Zr₂GeSiO₈ (space group I-4, no. 82) / r²SCAN / volume of the unit cell (24 atoms): 245.3 Å³ / volume per atom: 10.22 Å³
Mg₂Cd₃SeTe₄ (space group R3m, no. 160) / PBEsol / cell volume V (hexagonal axes): 974.9 Å³ / number of atoms in the cell: 30